Calculated properties

ZnAlGa2Fe8 (P-1, no. 2) by PBEsol → conventional cell volume (12 atoms) 141.3 Å³, volume per atom 11.77 Å³